Computed values

[DFT (r2SCAN)] Sm₃Si₂O₈Cl in Pnma: E_form = -3.48 eV/atom
[r2SCAN+rVV10 with HSE06 band edges] R3m BaTiO3(11-20) on Pm-3m BaSnO3(110): valence-band offset (film minus the substrate) = 0.188 eV, conduction-band offset (film minus the substrate) = 1.27 eV